Computed values

Formula; Space group; Functional; Result
Al₈C₃Si₃; Cm, monoclinic; DFT (LDA); "conventional cell volume 424.0 Å³; number of formula units Z 2"
GaAl₂InAs₃Sb; Cm, monoclinic; DFT-PBEsol; "unit cell volume 408.8 Å³; number of formula units Z 2"
Mo₂ZnMgN₄; P3̄m1, trigonal; DFT (r2SCAN); "unit cell volume 79.03 Å³; number of formula units Z 1; volume per atom 9.878 Å³"
Be₂SeTe; P4̄m2, tetragonal; DFT (LDA); "unit cell volume 75.59 Å³; number of atoms in the cell 4"
Sn₃AuNi₂Pd₆; C2/m, monoclinic; DFT (r2SCAN); "unit cell volume 375.3 Å³; number of atoms in the cell 24"
TbO₂H₂Cl; P2₁/m, monoclinic; DFT (r2SCAN); "cell volume V 143.0 Å³; number of atoms in the cell 12"
Fe₃S; I4̄, tetragonal; PET-OMat-S (machine-learned potential); "unit-cell volume 363.0 Å³; number of atoms in the cell 32; volume per atom 11.35 Å³"
Ga₂Ni₃Co₃Nb₄; Pm, monoclinic; PET-OMat-S (machine-learned potential); volume of the conventional unit cell (Z = 1) 161.1 Å³
HfTiCN; R3m, rhombohedral; MS-PBEl; "unit cell volume (hexagonal axes) 131.8 Å³; number of formula units Z 3; volume per atom 10.98 Å³"
GaTlTeSe; Ima2, orthorhombic; SevenNet-l3i5 (machine-learned potential); "volume of the conventional unit cell 485.1 Å³; number of formula units Z 4"
Tc; Im-3m; DFT (r2SCAN); conventional cell volume (2 atoms) 28.78 Å³
Ga3PSb2; P3m1; PBE+rVV10L; unit-cell volume (Z = 2) 317.1 Å³
monoclinic CoGe; -; MACE-MPA-0 (machine-learned potential); volume of the unit cell (Z = 8) 211.5 Å³
Cu₂AgNi; I4/mmm, tetragonal; SevenNet-0 (machine-learned potential); "cell volume 104.7 Å³; number of formula units Z 2; volume per atom 13.08 Å³"
Sn₃Sc₅; P6₃/mcm, hexagonal; DFT (r2SCAN); cell volume (16 atoms) 374.6 Å³
LiNO₂; Amm2, orthorhombic; vdW-DF3-opt2; "unit cell volume (8 atoms) 97.24 Å³; volume per atom 12.15 Å³"